Formula  Symmetry  Method  Remark  Magnetic moment [μB per formula unit]
NaCuCr₂F₈  Immm  PBEsol  another spin order may be lower  6.0
Y₄AlSe₃  I4/mmm  r2SCAN  -  0.00
LiTbRh₂P₂  P-3m1  r2SCAN  4f moments left out  0.00
Nb₂MnSi₂  P4/mbm  r2SCAN  not the ground state  3.02
TmPO4  I41/amd  r2SCAN+rVV10  4f moments left out  0.00
Ga₆Se₇  P2₁/m  r2SCAN+rVV10  -  0.00
Zn2Ge3O8  P4332  r2SCAN  -  0.00
L10 NiFe  P4/mmm  r2SCAN  -  3.58
CsCl-type NH₄F  -  r2SCAN+rVV10  -  0.00
Na2FeTeO6  R3  r2SCAN+U  -  4.0
Li₃LuN₂  Ia-3  r2SCAN  -  0.00
Pt₂Ni  C2/m  r2SCAN  other calculations of this phase find no net moment  1.62
K₂Gd₂Y₂O₃NI₅  C2/m  HSEsol  the magnetic order is undecided  0.00
Be₁₂BC₇  R-3  r2SCAN  -  0.00
AgPbCdO₄  Imma  r2SCAN  -  0.00
HgSe  P4₃  r2SCAN  -  0.00
PdTl  Pm-3m  r2SCAN  -  0.00
PtSe  R-3  r2SCAN  -  0.00
Pd₃Cu₂  P4/mmm  r2SCAN  the magnetic order is undecided  0.27
TlMnF₆  P-1  r2SCAN+U  -  0.00
Li3BiCo2O6  C2/m  PBE+U  -  0.00
HfB₁₂  Fm-3m  r2SCAN  -  0.00
monoclinic WO₂  P2₁/c  MS2  -  0.00
LiPrSb  P4/nmm  r2SCAN  4f moments left out  0.00
La2Cr2O3S2  I4/mmm  PBEsol  not the ground state  3.63
NaMgHg2  Fm-3m  r2SCAN  -  0.00
Ca3MgZn6N6F2  R3m  r2SCAN  -  0.00
GeH₃Cl  Cmc2₁  HSE06+D3  -  0.00
CsRb2YBr6  P21  r2SCAN+rVV10  -  0.00
Ba2(NO3)(OH)3  P-62m  rev-vdW-DF2  -  0.00
Li4CuFeO4  P2/m  LDA+U  another spin order may be lower  4.75
CuSi₂P₃  Cc  r2SCAN  -  0.00